DFT results

A hafnium–oxygen divacancy in hafnon (hafnium orthosilicate) was studied in HSE06 (remark: the host may rearrange around v_Hf–v_O(+2)), where its defect magnetic moment μ in the q = +2 state equals 0 μB.
N on Se's site next to P on Se's site in 2H-WSe2 (space group P63/mmc) was studied in HSE06, where its defect magnetic moment μ in the q = 0 state equals 0 μB.
Within HSE06, chlorine incorporated on the sulfur sublattice adjacent to a molybdenum-site vacancy in molybdenite (molybdenum disulphide) (space group #194) is found to have a defect magnetic moment μ in the q = 0 state of 1 μB and a defect magnetic moment μ in the q = -2 state of 1 μB.
Phosphorus incorporated on the silicon sublattice adjacent to a carbon-site vacancy in 3C-silicon carbide was studied in HSE06, where its defect magnetic moment μ in the q = +3 state equals 0 μB, its defect magnetic moment μ in the q = +2 state equals 1 μB, its defect magnetic moment μ in the q = +1 state equals 0 μB and its defect magnetic moment μ in the q = 0 state equals 1 μB.
Within HSE06, fluorine incorporated on the oxygen sublattice adjacent to hafnium incorporated on the silicon sublattice in alpha-quartz silicon dioxide (space group #154) is found to have a defect magnetic moment μ in the q = +1 state of 0 μB and a defect magnetic moment μ in the q = -1 state of 0 μB.
A magnesium-site vacancy in B1 magnesia was studied in HSE06 (remark: another spin is within 0.1 eV), where its defect magnetic moment μ in the q = +2 state equals 4 μB.
Within HSE06, chlorine incorporated on the oxygen sublattice adjacent to magnesium incorporated on the copper sublattice in copper(I) oxide (space group #224) (remark: Cl_O–Mg_Cu(0) can rearrange into a lower defect; Cl_O–Mg_Cu can rearrange into a lower defect) is found to have a defect magnetic moment μ in the q = 0 state of 0 μB.
Within HSE06, substitutional indium adjacent to an iron interstitial in diamond cubic silicon (space group #227) is found to have a defect magnetic moment μ in the q = +1 state of 4 μB and a defect magnetic moment μ in the q = 0 state of 3 μB.